Calculated properties

Ti3V3Ge5 (space group C2/m), (20-1) surface
functional: r2SCAN meta-GGA
surface energy γ: 1.9 J m⁻²

aluminium antimonide, conduction electrons
functional: r2SCAN + spin-orbit coupling
maximum power factor divided by relaxation time at 300 K: 20 ×10¹⁰ W/(m K² s)
maximum power factor divided by relaxation time at 600 K: 74 ×10¹⁰ W/(m K² s)
maximum power factor divided by relaxation time at 900 K: 150 ×10¹⁰ W/(m K² s)

orthorhombic divanadium pentoxide (space group Pmmn, No. 59), at a temperature of 600 K
functional: r2SCAN+rVV10
phononic part of the thermal conductivity for heat flow along the crystallographic a axis: 5.3 W/mK
lattice thermal conductivity along [010]: 3.4 W/mK
lattice thermal conductivity along the c axis: 2.1 W/mK

Rh2Ni5V2 (space group P-1, No. 2)
functional: r2SCAN meta-GGA
electric field gradient Vzz at V: 2.02 ×10²¹ V/m²
asymmetry parameter η of the V EFG tensor: 0.33
absolute value of the nuclear quadrupole coupling constant of vanadium: 2.54 MHz
V NQR frequency ν_NQR (highest line): 0.539 MHz
electric field gradient Vzz at Rh: 3.35 ×10²¹ V/m²
asymmetry parameter η of the Rh EFG tensor: 0.89

Na4Sc3InS8 (space group R-3m)
functional: r2SCAN meta-GGA
energy above the convex hull: 14 meV/atom
cohesive energy of the solid: 4.43 eV atom⁻¹
crystallographic density Dx: 3.05 g/cm3

Zn12Rh5Sr2 (space group R-3m, No. 166)
functional: r2SCAN meta-GGA
electric field gradient Vzz at Sr: -0.85 ×10²¹ V/m²
asymmetry parameter η of the Sr EFG tensor: 0.00
absolute value of the nuclear quadrupole coupling constant of strontium: 6.28 MHz
Sr NQR frequency ν_NQR (highest line): 1.05 MHz

SnCuLa3Se7 (space group P63, No. 173), Cu antisite on the La site
functional: HSE06 hybrid DFT
remark: further charges may be stable
(0/1-) CTL above the VBM: 0.18 eV
(0/1-) CTL below the CBM: 2.00 eV
(1-/2-) CTL above the VBM: 0.72 eV
(1-/2-) CTL below the CBM: 1.46 eV

PbLi2Dy (space group Fm-3m, No. 225), constrained to the DyPd2Pb lattice
functional: GGA-PBEsol
mean nearest-neighbour distance: 2.936 angstrom
average of the 8 shortest interatomic distances from the Li site: 2.936 angstrom

film of Rh(001) on LaAlO3(10−14)
functional: r2SCAN+rVV10
remark: this method failed a lab check: a work of adhesion's change between two substrates
separation work: 1.73 J m⁻²
min(W_sep, 2γ_metal): 1.73 J m⁻²
equilibrium wetting angle θeq: 116 degrees

film of L10 NbIr(101) on monoclinic HgCdO2(11-1)
functional: r2SCAN+rVV10
remark: this method failed a lab check: work of separation
ideal work of separation (W_sep): 3.36 J m⁻²

MgGeTeO6 (space group P-31c, No. 163), interstitial H atom
functional: r2SCAN with HSE06 band edges
remark: further charges may be stable
unpaired electron count at charge +1: 0.00
unpaired electron count at charge 0: 1

AuRb2Cl (space group Fm-3m, No. 225)
functional: GGA-PBEsol
lowest Γ-point phonon frequency excluding acoustic modes (imaginary reported as negative): 62.96 cm⁻¹
relative permittivity εr (electronic contribution, averaged over directions): 3.672
orientationally averaged refractive index in the long-wavelength limit: 1.916
birefringence Δn (ne − no): 0.000

RbTmO2 (space group R-3m)
functional: r2SCAN shifted to the HSE06 gap
static index of refraction (electronic only): 1.82
electronic dielectric constant: 3.31
real refractive index (589 nm): 1.85
birefringence Δn at long wavelengths: 0.054
birefringence at a wavelength of 589 nm: 0.057
constringence: 45

CuIr2Te4 (space group Fd-3m)
functional: r2SCAN meta-GGA
elastic stiffness constant C11: 136 GPa
elastic stiffness constant C12: 62.3 GPa
elastic stiffness constant C44: 25.8 GPa

BiCu2Ba2As (space group P-6m2, No. 187), 0.5 GPa
functional: GGA-PBEsol
atomic volume: 27 A^3/atom

VNO5 (space group P4/nmm, No. 129)
functional: HSE06+D3
strong-absorption onset (α = 10 μm⁻¹): 3.406 eV
reflectance R at λ = 589 nm: 12.88 %
real refractive index (589 nm): 2.120
extinction coefficient at 589 nm: 0.000
real refractive index (193 nm): 2.045
extinction coefficient at 193 nm: 0.663

Sn4Zn3ScSr2 (space group P-4m2, No. 115)
functional: r2SCAN meta-GGA
reflectivity for light of wavelength 450 nm: 47 %
reflectivity for light of wavelength 550 nm: 49 %
reflectivity for light of wavelength 633 nm: 52 %
reflectivity for light of wavelength 650 nm: 53 %

ZrSe2 on WS2
functional: HSE06 with r2SCAN's spin-orbit shift
calculated bandgap of WS2: 2.04 eV
calculated bandgap of ZrSe2: 1.08 eV

Cu2YbCa2O4Cl2 (space group I4/mmm, No. 139)
functional: r2SCAN meta-GGA
atomic volume: 14 A^3/atom

rhombohedral AlBiO3, interstitial O
functional: r2SCAN with HSE06 band edges
remark: further charges may be stable
FWHM at 300 K of the luminescence from hole capture by a centre of charge -2: 0.67 eV

PaCeO4 (space group R-3m, No. 166)
functional: r2SCAN meta-GGA
magnetization M: 0.0 Bohr magnetons per atom

BiMnK (space group P4/nmm, No. 129)
functional: r2SCAN+rVV10 and HSE06
electronic dielectric constant: 8.27
ionic dielectric constant: 2.81
refractive index: 2.88
double refraction: 0.516
normal-incidence reflectance below the band gap: 0.234
αe: 15.5 Å³ per formula unit

C20H15NO (space group P-1, No. 2)
functional: r2SCAN+rVV10 shifted to the HSE06 gap
static index of refraction (electronic only): 2.00
electronic dielectric constant: 4.01
real refractive index (589 nm): 2.17
birefringence Δn at long wavelengths: 0.590
birefringence at a wavelength of 589 nm: 0.756
constringence: 6.1

PuPbSr2O6 (space group P21/c, No. 14)
functional: r2SCAN+U
atomic volume: 16 A^3/atom